YCu2Si2 in I4/mmm was studied in r²SCAN, where its DOS at E_F equals 0.23 per eV per atom.
ScTiSnC in P63mc was studied in r²SCAN, where its Sc 3d electron count per atom (filled states) equals 1.9, its Ti 3d electron count per atom (filled states) equals 2.8, its DOS-weighted average of E − E_F over occupied Ti 3d states equals -2.33 eV, its Sn 5s electron count per atom (filled states) equals 1.5, its DOS-weighted average of E − E_F over occupied Sn 5s states equals -7.40 eV and its Sn 5p electron count per atom (filled states) equals 2.9.
Within r2SCAN+rVV10, NdS(100)/monoclinic ZrO₂(111) is found to have a shortest interfacial contact distance of 2.33 Å and an interface dipole potential step ΔV of -0.65 eV.
a Ca₃Sr₂Sb₄(0 1 0) slab in P2₁/c (Sr termination above Ca) was studied in r2SCAN+rVV10, where its direction-averaged surface stress (tensile positive) equals -0.2 N/m.
Within r2SCAN+rVV10, rubidium trisulfide in Cmc2₁ (remark: without LO-TO splitting) is found to have a highest-frequency Γ mode without LO–TO splitting of 463 cm^-1.
Ga₂Ag₆Ca in P4/mmm was studied in r²SCAN, where its Ag 4d electron count per atom (filled states) equals 9.8, its DOS-weighted average of E − E_F over occupied Ag 4d states equals -4.93 eV, its Ga 4s electron count per atom (filled states) equals 1.4, its DOS-weighted average of E − E_F over occupied Ga 4s states equals -6.81 eV, its Ga 4p electron count per atom (filled states) equals 2.8 and its DOS-weighted average of E − E_F over occupied Ga 4p states equals -2.72 eV.
Within r2SCAN+rVV10 with HSE06 band edges, the CaF₂(111)/Ag₂ZnSiS₄(010) heterojunction is found to have a VBM of CaF₂ relative to Ag₂ZnSiS₄ of -4.11 eV and a CBM of CaF₂ relative to Ag₂ZnSiS₄ of 2.41 eV.
CsPSeS₂ in Immm was studied in r2SCAN+rVV10, where its V_zz(Cs) equals 5.69 ×10²¹ V/m², its EFG asymmetry parameter η at the Cs site equals 0.71, its Cs quadrupolar coupling constant C_Q (absolute value) equals 0.472 MHz, its Cs NQR frequency ν_NQR (highest line) equals 0.096 MHz, its V_zz(P) equals -4.45 ×10²¹ V/m² and its EFG asymmetry parameter η at the P site equals 0.46.
RuMnVSi in F4̄3m was studied in HSE06, where its calculated E_g equals 0.29 eV.
Fe₃Mg₈Cu₉Sb₄O₂₇ in P321 was studied in r2SCAN+U, where its stabilisation energy of the lowest-energy order found (collinear or non-collinear) with respect to the candidate's own magnetic order equals 22.1 meV per magnetic atom, its energy lowering due to spin noncollinearity with the structure frozen equals 25.3 meV per magnetic atom, its spin-spin angle θ_ij of the nearest noncollinear pair equals 120 °, its energy gain of noncollinear order over the lowest collinear state equals 22.1 meV per magnetic atom, its energy lowering from the most stable planar or collinear to a non-coplanar spin structure equals 0.0 meV per magnetic atom and its energy of the FM state above the lowest magnetic order (collinear or noncollinear) equals 321 meV per magnetic atom.
Within r2SCAN+D3(BJ), MoNbN₂ in Pmma is found to have a D(E) averaged from about 0.4 eV below to about 0.4 eV above E_F of 0.416 states/eV per atom.
Y₃Mg₂ in P4/mmm (at 6 GPa) was studied in PBEsol, where its volume per atom equals 24.4 Å³/atom.
Within r²SCAN, WPd2Ag in P4/mmm is found to have a plasma energy of 6.07 eV, a root-mean-square Fermi velocity of 6.92 ×10⁵ m/s, a product of resistivity and mean free path of 10.0 ×10⁻¹⁶ Ω m², a ħω_p,min of 5.33 eV, an ω_p,max of 6.41 eV and a resistivity–mean free path product along the best axis of 9.39 ×10⁻¹⁶ Ω m².
Within r2SCAN+rVV10, non-crystalline zirconium lanthanum oxynitride (La/(Zr+La) = 0.18, N/(N+O) = 0.42) (remark: a learned potential made the glass) is found to have a phonon heat capacity C_v(500 K) in the harmonic approximation of 0.469 J/g·K and a phonon heat capacity C_v(600 K) in the harmonic approximation of 0.483 J/g·K.
Within SevenNet-0 (machine-learned potential), AlCsC₂O₆ in R3̄ is found to have a Hill shear modulus of 26.45 GPa, a VRH Young's modulus of 66.67 GPa, a c11 of 136.8 GPa, a c12 of 20.47 GPa, a c13 of 23.75 GPa and a c33 of 50.16 GPa.
Within PBEsol, LiLaS2 in I41/amd is found to have an electron band mass of 0.68 m_0.
Co4Ni3 in P63/m was studied in r²SCAN, where its plasma energy equals 5.93 eV, its root-mean-square Fermi velocity equals 4.42 ×10⁵ m/s, its product of resistivity and mean free path equals 10.0 ×10⁻¹⁶ Ω m², its ħω_p,min equals 5.88 eV, its ω_p,max equals 5.96 eV and its resistivity–mean free path product along the best axis equals 9.87 ×10⁻¹⁶ Ω m².
Within r²SCAN, NbTaC in P2₁/m is found to have a compression modulus of 253 GPa.
Within r²SCAN, IrAlLaO₆ in P3̄1c is found to have a mean Ir spin moment together with the spin it induces in its surroundings of 2.85 μB.
The (11-20) surface of Hf4Sb2AsP in P-3m1 (3.8 Å film) was studied in HISS (remark: doubtful), where its vacuum work function equals 4.56 eV.
Within r2SCAN with HSE06 band edges, the IrO₂/diamond(001) contact (remark: this method failed its lab check) is found to have an E_c − E_F at the interface of 4.08 eV and an E_F − E_v at the interface of 1.21 eV.
Au₃Ag₃Cu₂ in Immm was studied in r²SCAN, where its plasma energy equals 7.76 eV, its root-mean-square Fermi velocity equals 11.8 ×10⁵ m/s, its product of resistivity and mean free path equals 9.97 ×10⁻¹⁶ Ω m², its ħω_p,min equals 7.42 eV, its ω_p,max equals 8.10 eV and its resistivity–mean free path product along the best axis equals 9.32 ×10⁻¹⁶ Ω m².
AgNiLa₂C in P4/mmm was studied in r²SCAN, where its Bader partial charge averaged over La sites equals 1.44 e, its Bader partial charge averaged over Ni sites equals -0.25 e, its Bader partial charge averaged over Ag sites equals -1.16 e and its Bader partial charge averaged over C sites equals -1.46 e.
HgTaI6 in C2/m was studied in r2SCAN+rVV10, where its in-plane effective electron mass m*_e,∥ equals 0.23 m_0, its electron density-of-states effective mass equals 2.8 m_0, its N_c at 300 K equals 1.2e+20 cm⁻³, its energy difference from the first conduction band to the next with the same spin equals 0.33 eV, its effective mass of a hole (m*_h) equals 0.34 m_0 and its in-plane m_h* equals 0.23 m_0.
Within r²SCAN, AlMnSc₂C in P4/mmm is found to have a nearest-neighbour bond length d(Mn–C) of 1.98 Å, a nearest-neighbour bond length d(Sc–C) of 2.25 Å and a nearest-neighbour bond length d(Sc–Al) of 3.00 Å.
Within r²SCAN, NiFe₃Sb₁₂ in R3̄ is found to have a N(E_F) with SOC of 0.11 per eV per atom.
Within r²SCAN, Cu2ZrAl in P63/mmc is found to have a compression modulus of 139 GPa.
Y₆GeAs₅ in C2/m was studied in r²SCAN, where its ħω_p (intraband, unscreened) equals 2.81 eV, its unscreened plasma energy (minimum over polarisation directions) equals 2.76 eV, its lowest plasmon energy equals 16.12 eV, its solar absorptivity of the opaque material equals 62 %, its visible light transmission (VLT) through a 10 nm film equals 48 % and its width of the energy range where the principal components of Re ε differ in sign equals 0.00 eV.
a VHfO₄(0 1 0) slab in P2/c (5.1 Å film) was studied in PBEsol, where its D(E) averaged from about 0.2 eV below to about 0.2 eV above E_F equals 0.363 states/eV per atom, its spin polarization ratio near the Fermi energy equals 99.96 % and its largest local spin magnetic moment μ_spin equals 0.751 μB.
Within r²SCAN, AlAg₂BS₄ in I4̄ is found to have an α_a (300 K) of 18.1 ppm/°C, a b-axis CTE at 300 K of 18.1 ppm/°C and a linear thermal expansion coefficient along the c axis at 300 K of -12.9 ppm/°C.
Within r2SCAN+rVV10 shifted to the HSE06 gap, Cs6HBr2Cl3 in C2/m is found to have a long-wavelength index of refraction of 1.60, an optical dielectric constant of 2.57, a n at 589 nm of 1.63, an optical anisotropy Δn in the long-wavelength limit of 0.001, a Δn at 589 nm of 0.001 and a V-number of 34.
Within r²SCAN, Al₂La₂GeS₈ in Cmc2₁ is found to have a powder SHG coefficient of 3.10 pm/V, a max. d_SHG (all polarizations parallel) of 5.94 pm/V and a Miller δ of 0.026 pm/V.